1. C<sub>16</sub>H<sub>13</sub>NO<sub>3</sub> (space group P-1): r2SCAN+rVV10 volume per atom 9 Å³ per atom
2. Sb<sub>2</sub>AsSe<sub>2</sub> (space group C2/m), neutral Se-site vacancy, Wyckoff position 4i (0.33, 0, 0.42), Se-rich limit: r2SCAN+rVV10 E<sub>form</sub> 1.5 eV
3. SrCa2S3 (space group P-3m1): OFR2 reciprocal of the direction-averaged inverse hole effective mass 0.524 m₀
4. BaSbAs (space group P3m1): r²SCAN (remark: doubtful) average v<sub>F</sub> 6.522 10⁵ m/s, c-axis resistivity–mean free path product 237.9 10⁻¹⁶ Ω m²
5. CsRb2PdCl5 (space group P4/mbm): r2SCAN+rVV10 energy above hull (E<sub>hull</sub>) 0.0 meV/atom, cohesive energy (E<sub>coh</sub>) 3.32 eV/atom, crystallographic density D<sub>x</sub> 3.53 g/cm³
6. InCa<sub>3</sub>N<sub>3</sub> (space group P2<sub>1</sub>/c): r²SCAN energy above hull (E<sub>hull</sub>) 51 meV/atom, cohesive energy (E<sub>coh</sub>) 4.05 eV/atom, crystallographic density D<sub>x</sub> 3.96 g/cm³
7. AgCaN (space group P4<sub>2</sub>/mmc): GGA-PBEsol lowest zone-center optical phonon frequency (negative if imaginary) -82.53 cm⁻¹
8. Ti<sub>2</sub>SbN (space group P6<sub>3</sub>/mmc): r²SCAN ε<sub>1</sub> at 633 nm -4.0, imaginary relative permittivity (2nk) at 633 nm 19